DFT results

r2SCAN with HSE06 band edges gives copper deposited on InGaAs₂ (110) (remark: this method failed a lab check: a barrier's change between two contacts on one III–V crystal; this method failed a lab check: a barrier's change between two nitrides or other such compounds on Si or Ge) a Schottky barrier to the valence band of 0.551 eV.
r2SCAN+rVV10 and r2SCAN predicts that WMo2Se4S2 [P3m1] has a wavenumber of the most intense Raman band of 248 cm^-1, a percent area of the most intense Raman band of 54, a Raman scattering efficiency S of the strongest mode of 2300 ×10⁻⁹ per cm per sr, a Raman efficiency summed over all modes of 4200 ×10⁻⁹ per cm per sr and an orientationally averaged clamped-ion permittivity of 11.58.